{"compound": "RhMnCrGe", "space_group": "F-43m", "method": "r2SCAN meta-GGA", "Cr 3d partial density of states at the Fermi level per eV per Cr atom": 0.75, "Mn 3d partial density of states at the Fermi level per eV per Mn atom": 0.16, "Rh 4d partial density of states at the Fermi level per eV per Rh atom": 0.49, "Ge 4s partial density of states at the Fermi level per eV per Ge atom": 0.017, "Ge 4p partial density of states at the Fermi level per eV per Ge atom": 0.18}
{"compound": "YPtIn5", "space_group": "P4/mmm", "method": "r2SCAN meta-GGA", "Y 4d partial density of states at the Fermi level per eV per Y atom": 0.53, "Pt 5d partial density of states at the Fermi level per eV per Pt atom": 0.23, "In 5s partial density of states at the Fermi level per eV per In atom": 0.092, "In 5p partial density of states at the Fermi level per eV per In atom": 0.26}
{"compound": "Al3CuNi2Hf3", "space_group": "P-62m", "method": "r2SCAN meta-GGA", "electronic DOS at the Fermi energy [per eV per atom]": 0.37}
{"compound": "ZrRh3Ba4O12", "space_group": "R-3m", "method": "r2SCAN meta-GGA", "number of electrons in occupied 5p states per Ba atom": 5.9, "EF-referenced center of mass of the occupied Ba 5p partial DOS [eV]": -11.59, "number of electrons in occupied 4d states per Rh atom": 7.0, "EF-referenced center of mass of the occupied Rh 4d partial DOS [eV]": -3.74, "number of electrons in occupied 4d states per Zr atom": 1.9, "EF-referenced center of mass of the occupied Zr 4d partial DOS [eV]": -3.95}